## C3H6BiI2NS2 (C2/c)
r²SCAN+rVV10 results
elastic modulus c11: 15.0 GPa
elastic modulus c12: 8.1 GPa
elastic modulus c13: 6.3 GPa
elastic modulus c22: 28.4 GPa
elastic modulus c23: 8.2 GPa
elastic modulus c33: 17.4 GPa

## C20H34N6NiO4 (P-1)
r²SCAN+rVV10 results
electron band mass: 20.00 m0

## CuVO3(111) (Im-3), outermost layer Cu2O2 (out of Cu4O6), subsurface 3 O and, on the other side, outermost layer Cu2O4 (out of Cu4O6), subsurface 3 O
r2SCAN results
mean surface excess energy per unit area: 0.59 J m⁻²
average of the principal surface stresses (mean of both faces, tension positive): -0.6 N/m

## Mo3Te2Se4 (P-6m2)
HSE06 results
high-frequency dielectric constant ε∞: 13.1
refraction index: 3.62
birefringence: 1.604
optical reflectivity at photon energies below Eg: 0.321
high-frequency polarizability α∞: 39.4 Å³ per formula unit

## C15H13NO7S (P-1)
r²SCAN+rVV10 results
effective mass of holes at 10° to the a-axis: 3.3 m0
hole mass along an axis tilted 6° from [01−1]: 7.2 m0
hole mass along an axis tilted 15° from [1−1−1]: 38 m0

## ε-Bi2O3, biaxially strained by +3% in the (100) plane, cell otherwise fixed
r2SCAN results
strain-induced change in total energy: 10.14 meV/atom
mean in-plane stress σ∥ (positive = tensile): 2.760 GPa

## CuPt-type InGaP2, +1% isotropic strain within the (10-10) plane
LDA results
computed min. direct gap: 0.396 eV
measured: unstrained InGaP2 (CuPt-ordered, R3m): band gap 1.8 eV (298 K, spontaneously ordered sample, approximate value)

## Li2Sc2ZrSe6 (C2/m)
r²SCAN shifted to the HSE06 gap results
refractive index n for 589 nm light polarised normal to (001): 2.80
n (E ∥ a, λ = 589 nm): 3.33
nb(589 nm): 3.36

## R-3m lithium cobalt oxide (10-14)/F-43m zinc telluride (110) stack
r²SCAN+rVV10 results
W_sep: 0.352 J m⁻²
closest atomic contact across the interface: 2.00 angstrom
interface dipole potential step ΔV: -0.401 eV

## LuTaSe4 (P2/c), at 2 GPa
HSE06 results
first-shell Ta bond distance (max.): 2.642 angstrom
volumetric strain: -2.733 %

## Ge2SiAs3 (C2/m), T/K = 600
r²SCAN+rVV10 results
frequency at 50% cumulative lattice thermal conductivity for 100 nm grains: 64 cm⁻¹
frequency at 90% cumulative lattice thermal conductivity for 100 nm grains: 121 cm⁻¹

## GeAsP (P21), at 300 K
r²SCAN+rVV10 results
force from third-order IFCs as % of that from second-order IFCs at classical thermal displacements: 15
% of heat-carrying phonon scattering from 4ph processes: 5
percentage of lattice thermal conductivity from wave-like tunnelling: 0.00

## amorphous Si67H22C11 at 1.996 g/cm³
r²SCAN with HSE06's shift results
remark: a learned potential made the glass; this method failed a lab check: refractive index
index of refraction at 633 nm: 3.577

## YAl2Si2 (P-3m1)
r2SCAN results
ω_max: 393 cm⁻¹
phonon band centre: 244 cm⁻¹
Debye temperature θD from the average phonon frequency: 468 K
largest phonon band gap: 57 cm⁻¹
phonon zero-point energy EZP: 45.3 meV/atom
specific heat capacity at constant volume cV (T = 298 K): 0.551 J g⁻¹ K⁻¹
measured: Debye temperature 390 K (CaAl2Si2 type, polycrystal, calorimetric, sample contains up to 5% Al impurity, relaxation calorimetry)

## NaLaIn2Br6 (R3)
r²SCAN+rVV10 results
energy above the ground-state hull: 68 meV/atom
cohesive energy (E_coh): 3.46 eV atom⁻¹
mass density: 4.10 g/cm3

## MgCd2Zn2O5 (C2)
optB88-vdW results
computed E_gap: 0.51 eV

## GaAl(PO4)2 (C2)
r2SCAN results
Raman shift Δν̃ of the most intense peak: 338 cm⁻¹
percent of the area under the Raman spectrum due to the strongest band: 20
scattering efficiency of the strongest Raman line: 23 ×10⁻⁹ per cm per sr
combined scattering efficiency of all Raman-active modes: 110 ×10⁻⁹ per cm per sr
average electronic permittivity εel: 2.30

## Zr6C5 (C2/m), dilute limit of Cu doping
r2SCAN results
dilute heat of solution of Cu: 1.77 eV
enthalpy of solution of Cu at saturation: 1.94 eV
ΔV per Cu atom: 9.4 Å3
excess of the dissolution enthalpy at saturation over its element-referenced value: 0.16 eV

## La2NiGeO6 (P2_1/c)
r²SCAN+U results
bulk elastic modulus: 168 GPa

## SrMg3SiN4(100) (I4_1/a)
r2SCAN results
specific surface energy: 1.58 J m⁻²

## HgZnSe2 (Cm)
r²SCAN with spin–orbit coupling results
remark: The undoped crystal's own electrons and holes change the coefficient by 10 μV/K or more up to 10¹⁸ per cm³ at 600 K and up to 10¹⁹ at 900 K, and the second set's often at heavier doping and lower temperature too. Those values, of which some even have their sign reversed, hang on the gap, and on giving electrons and holes the same relaxation time. r2SCAN usually makes a gap too narrow. HSE06 gives these bands a gap of 0.84 eV
S_undoped(300 K) with DOS scattering: -536 μV K⁻¹
S_undoped(600 K) with DOS scattering: -253 μV K⁻¹
S_undoped(900 K) with DOS scattering: -163 μV K⁻¹

## Tm2Ni12P7 (P-6), v(P)^{0} defect, 1e site (2/3, 1/3, 0), P-rich limit
r2SCAN results
formation energy before relaxation: 2.27 eV
change in net magnetisation with 4f moments omitted: 0.0 μ_B

## NbW(010) (Cmmm), 11.3 Å thick layer
HSE06 results
work function Φ: 4.78 eV

## Nb3CrC4 (Pm-3m), +2% isotropic strain within the (001) plane
HISS results
total magnetic moment per atom: 0.31 μB per atom

## RbLiHgS2 (I-4m2)
r²SCAN+rVV10 results
⟨V_Bader⟩(Rb): 27.6 Å3
⟨V_Bader⟩(Li): 3.6 Å3
⟨V_Bader⟩(Hg): 24.4 Å3
⟨V_Bader⟩(S): 31.7 Å3

## amorphous silicon aluminum oxynitride (Si0.81Al0.19O0.799N0.737)
r²SCAN+rVV10 results
remark: a learned potential made the glass
Cahill-Watson-Pohl minimum thermal conductivity at T = 300 K: 1.4 W/m-K
high-T Cahill-Watson-Pohl minimum thermal conductivity: 2.0 W/m-K
longitudinal acoustic (LA) sound velocity vLA: 8.41 km s⁻¹
transverse acoustic velocity: 4.88 km s⁻¹

## FeNi3 (P-6m2)
r2SCAN results
⟨V_Bader⟩(Fe): 10.5 Å3
⟨V_Bader⟩(Ni): 11.0 Å3

## Zn2TeSe (Cm), at 300 K
r²SCAN+rVV10 results
κ_lat (a axis): 10 W/m-K
κL,b: 11 W/m-K
c-axis lattice thermal conductivity: 11 W/m-K

## K2NiF4-type La2NiO4
r²SCAN+U results
Pugh ratio (K/G): 2.04
longitudinal sound velocity: 6.13 km s⁻¹
transverse speed of sound: 3.34 km s⁻¹
Debye-averaged speed of sound: 3.72 km s⁻¹
Debye temperature θD: 465 K
κ_min: 1.3 W/m-K

## FeGa3 (P4_2/mnm)
r²SCAN with spin–orbit coupling results
remark: The undoped crystal's own electrons and holes change the coefficient by 10 μV/K or more up to 10¹⁹ per cm³ at 600 K and up to 10²⁰ at 900 K, and the second set's often at heavier doping and lower temperature too. Those values, of which some even have their sign reversed, hang on the gap, and on giving electrons and holes the same relaxation time. HSE06 gives these bands a gap of 0.94 eV
undoped electrical conductivity over relaxation time at 300 K: 3.4e-05 ×10¹⁸ per Ω m s
undoped electrical conductivity over relaxation time at 600 K: 0.031 ×10¹⁸ per Ω m s
undoped electrical conductivity over relaxation time at 900 K: 0.36 ×10¹⁸ per Ω m s

## CaMg2Ni9 (R-3m)
r2SCAN results
Vzz at the Ca nucleus: 2.08 ×10²¹ V/m²
EFG asymmetry parameter η at the Ca site: 0.00
Ca quadrupolar coupling constant CQ (absolute value): 2.05 MHz
highest nuclear quadrupole resonance frequency of calcium: 0.440 MHz
Vzz at the Mg nucleus: 0.19 ×10²¹ V/m²
EFG asymmetry parameter η at the Mg site: 0.00

## Ta4VGe3 (I4/mcm)
r2SCAN results
total magnetic moment per atom: 0.00 μB per atom